Sn2SSe in R-3m
functional: GGA-PBE
cell volume (hexagonal axes): 315.2 Å³
number of formula units Z: 3
volume per atom: 26.27 Å³

MnP-type IrSi in Pnma
functional: r²SCAN
volume of the unit cell (Z = 4): 113.4 Å³
volume per atom: 14.18 Å³